Calculated properties

Compound & Space group & Functional & Result \\
\hline
CaAcOsO₆ & P312, No. 149 & r2SCAN & ΔE_hull 33 meV atom⁻¹; energy of cohesion 5.74 eV/atom; N(E_F) 0.55 per eV per atom; γ_band 11.70 mJ/(mol K²); D_calc 6.67 g cm⁻³; DFT+SOC formation energy -2.325 eV/atom \\
Hf₃NiCu₂Zn₃ & P6̄2m, No. 189 & r2SCAN & ΔE_hull 42 meV atom⁻¹; energy of cohesion 4.28 eV/atom; N(E_F) 0.72 per eV per atom; γ_band 15.30 mJ/(mol K²); D_calc 10.95 g cm⁻³; DFT+SOC formation energy -0.291 eV/atom \\
HoZn & Pm3̄m, No. 221 & r2SCAN & ΔE_hull 0.0 meV atom⁻¹; N(E_F) 0.99 per eV per atom; γ_band 4.66 mJ/(mol K²); D_calc 8.72 g cm⁻³ \\
SrAg3Sb2 & C2/m & r2SCAN+rVV10 & ΔE_hull 36 meV atom⁻¹; energy of cohesion 3.24 eV/atom; N(E_F) 0.25 per eV per atom; γ_band 3.54 mJ/(mol K²); D_calc 7.44 g cm⁻³; DFT+SOC formation energy -0.399 eV/atom \\
KNb₄O₅F & P4/mmm, No. 123 & r2SCAN & ΔE_hull 0.0 meV atom⁻¹; energy of cohesion 6.33 eV/atom; N(E_F) 0.18 per eV per atom; γ_band 4.7 mJ/(mol K²); D_calc 5.83 g cm⁻³ \\
ScGaGe & Cmmm, No. 65 & r2SCAN & ΔE_hull 64 meV atom⁻¹; energy of cohesion 4.14 eV/atom; N(E_F) 0.42 per eV per atom; γ_band 3.00 mJ/(mol K²); D_calc 5.81 g cm⁻³ \\
YCBr & C2/m, No. 12 & r2SCAN+rVV10 & ΔE_hull 0.0 meV atom⁻¹; energy of cohesion 5.82 eV/atom; N(E_F) 0.24 per eV per atom; γ_band 1.71 mJ/(mol K²); D_calc 4.67 g cm⁻³ \\
Sr₃Ni₆As₄P₂ & Immm, No. 71 & r2SCAN & ΔE_hull 37 meV atom⁻¹; energy of cohesion 4.22 eV/atom; N(E_F) 0.60 per eV per atom; γ_band 21.3 mJ/(mol K²); D_calc 6.23 g cm⁻³ \\
Zr₂FeIr & P4/mmm, No. 123 & r2SCAN & ΔE_hull 84 meV atom⁻¹; energy of cohesion 6.32 eV/atom; N(E_F) 0.63 per eV per atom; γ_band 5.88 mJ/(mol K²); D_calc 10.38 g cm⁻³; DFT+SOC formation energy -0.523 eV/atom \\
Pt5Ag4 & I4/mmm & r2SCAN & ΔE_hull 73 meV atom⁻¹; energy of cohesion 4.43 eV/atom; N(E_F) 0.44 per eV per atom; γ_band 9.27 mJ/(mol K²); D_calc 16.25 g cm⁻³; DFT+SOC formation energy 0.015 eV/atom \\
La₈Sn₅P & I4̄, No. 82 & r2SCAN & ΔE_hull 40 meV atom⁻¹; energy of cohesion 4.66 eV/atom; N(E_F) 0.81 per eV per atom; γ_band 26.9 mJ/(mol K²); D_calc 6.28 g cm⁻³; DFT+SOC formation energy -1.007 eV/atom \\
CuBi₂ & C2/m, No. 12 & r2SCAN+rVV10 & ΔE_hull 137 meV atom⁻¹; energy of cohesion 2.94 eV/atom; N(E_F) 0.39 per eV per atom; γ_band 2.79 mJ/(mol K²); D_calc 10.82 g cm⁻³; DFT+SOC formation energy 0.160 eV/atom \\
MgPd7Au4 & P-1 & r2SCAN & ΔE_hull 6 meV atom⁻¹; energy of cohesion 3.92 eV/atom; N(E_F) 0.50 per eV per atom; γ_band 14.2 mJ/(mol K²); D_calc 13.59 g cm⁻³; DFT+SOC formation energy -0.250 eV/atom \\
Mg₂ZrTaN₄ & P2/m, No. 10 & r2SCAN & ΔE_hull 68 meV atom⁻¹; energy of cohesion 5.95 eV/atom; N(E_F) 0.20 per eV per atom; γ_band 3.84 mJ/(mol K²); D_calc 7.19 g cm⁻³; DFT+SOC formation energy -1.423 eV/atom \\
ScCoB & Pnma, No. 62 & r2SCAN & ΔE_hull 128 meV atom⁻¹; energy of cohesion 5.44 eV/atom; N(E_F) 0.40 per eV per atom; γ_band 2.85 mJ/(mol K²); D_calc 5.32 g cm⁻³ \\
Zr₅Sn₃Ge & P6₃/mcm, No. 193 & r2SCAN & ΔE_hull 0.0 meV atom⁻¹; energy of cohesion 5.46 eV/atom; N(E_F) 0.50 per eV per atom; γ_band 10.62 mJ/(mol K²); D_calc 7.60 g cm⁻³; DFT+SOC formation energy -0.778 eV/atom \\
LaMg₄Ni₂ & P4₂/mnm, No. 136 & r2SCAN & ΔE_hull 46 meV atom⁻¹; energy of cohesion 2.99 eV/atom; N(E_F) 0.50 per eV per atom; γ_band 8.19 mJ/(mol K²); D_calc 4.19 g cm⁻³ \\
Y₄Fe₃C₅ & C2/m, No. 12 & r2SCAN & ΔE_hull 95 meV atom⁻¹; energy of cohesion 5.98 eV/atom; N(E_F) 0.34 per eV per atom; γ_band 9.7 mJ/(mol K²); D_calc 5.31 g cm⁻³ \\
GdAg2Si2 & I4/mmm & r2SCAN & ΔE_hull 0.0 meV atom⁻¹; energy of cohesion 4.23 eV/atom; N(E_F) 0.20 per eV per atom; γ_band 2.35 mJ/(mol K²); D_calc 7.68 g cm⁻³ \\
TlAgSeS & I2₁2₁2₁, No. 24 & r2SCAN+rVV10 & ΔE_hull 33 meV atom⁻¹; energy of cohesion 3.03 eV/atom; N(E_F) 0.007 per eV per atom; γ_band 0.064 mJ/(mol K²); D_calc 6.55 g cm⁻³; DFT+SOC formation energy -0.201 eV/atom \\
Ca₁₀Ge₆F & I4̄2m, No. 121 & r2SCAN & ΔE_hull 3 meV atom⁻¹; energy of cohesion 3.69 eV/atom; N(E_F) 0.70 per eV per atom; γ_band 28.2 mJ/(mol K²); D_calc 3.28 g cm⁻³ \\
Hf₄Ru₁₂C₃ & P4/mmm, No. 123 & r2SCAN & ΔE_hull 64 meV atom⁻¹; energy of cohesion 6.89 eV/atom; N(E_F) 0.52 per eV per atom; γ_band 23.4 mJ/(mol K²); D_calc 12.47 g cm⁻³; DFT+SOC formation energy -0.369 eV/atom \\
LaCuC & C2/m, No. 12 & r2SCAN & ΔE_hull 28 meV atom⁻¹; energy of cohesion 5.38 eV/atom; N(E_F) 0.56 per eV per atom; γ_band 3.96 mJ/(mol K²); D_calc 6.29 g cm⁻³ \\
MnNi₆Zn₂ & Fmmm, No. 69 & r2SCAN & ΔE_hull 71 meV atom⁻¹; energy of cohesion 3.92 eV/atom; N(E_F) 0.80 per eV per atom; γ_band 17.01 mJ/(mol K²); D_calc 8.76 g cm⁻³ \\